First-principles data

Cu2Au2Ga (space group Cmc21) by r²SCAN -> CIE 1976 lightness 84, color coordinate a* 0.00, CIELAB yellow-blue coordinate b* 4, CIELAB chroma C* 4
Cu3Au-type Mn₃Ge by r²SCAN -> CIE 1976 lightness 79, color coordinate a* -4, CIELAB yellow-blue coordinate b* 4, CIELAB chroma C* 6
PbIr2O6 (space group P-31m) by r²SCAN -> CIE 1976 lightness 48, color coordinate a* 1, CIELAB yellow-blue coordinate b* 4, CIELAB chroma C* 4
ThSb (space group Pm3̄m) by r2SCAN+rVV10 -> CIE 1976 lightness 77, color coordinate a* -3, CIELAB yellow-blue coordinate b* -5, CIELAB chroma C* 5